{"formula": "Ba2HfSe4", "sg": "I4/mmm, no. 139", "xc": "a learned potential, harmonic, on a structure that the potential relaxed and DFT didn't", "lowest optical phonon at Γ (negative if imaginary) by a learned potential [cm⁻¹]": 35, "highest phonon at Γ without the LO shift by a learned potential [cm⁻¹]": 246, "lowest phonon among the waves that double the cell (negative if imaginary) by a learned potential [cm⁻¹]": -33, "most imaginary phonon (negative, or 0 if there is none) by a learned potential [cm⁻¹]": -33, "top of the phonon spectrum by a learned potential [cm⁻¹]": 295}
{"formula": "NaCa4B3O9", "sg": "Amm2", "xc": "a learned potential, harmonic, on a structure that the potential relaxed and DFT didn't", "lowest optical phonon at Γ (negative if imaginary) by a learned potential [cm⁻¹]": -132, "highest phonon at Γ without the LO shift by a learned potential [cm⁻¹]": 1379, "lowest phonon among the waves that double the cell (negative if imaginary) by a learned potential [cm⁻¹]": -126, "most imaginary phonon (negative, or 0 if there is none) by a learned potential [cm⁻¹]": -132, "top of the phonon spectrum by a learned potential [cm⁻¹]": 1459}